Computed values

With r2SCAN with independent particles and HSE06's gap, we obtain for CuPt-ordered InGaP2 (space group R3m) (gap: HSE06, wavelength: 589, thickness: 500) a polarization anisotropy of the absorption onset of 0.17 eV, an abs. coeff. (589 nm) of 2.43 per μm, a theoretical maximum solar cell efficiency for a film 500 nm thick of 26.3 % and an IPA optical dielectric constant of 9.09.

Calculations on MoI3 (space group Pmmn) with r2SCAN+rVV10 with independent particles and HSE06's gap yield a polarization anisotropy of the absorption onset of 0.12 eV, an IPA optical dielectric constant of 6.00, a theoretical maximum solar cell efficiency for a film 30 nm thick of 4.7 % and an abs. coeff. (589 nm) of 0.00 per μm.